First-principles data

at 0 K, r²SCAN run on monoclinic BST50 (space group Cm) finished: largest clamped Pockels coefficient r = 46.35 pm/V, clamped n³r in the best direction = 566.7 pm/V, largest clamped n³r over the permittivity along the field = 10.77 pm/V
GW (G₀W₀@PBE) run on rock-salt CaS (space group Fm-3m), at 3 GPa finished: calculated band gap = 3.88 eV [measured: CaS (Fm-3m) at ambient pressure: band gap 4.41 eV]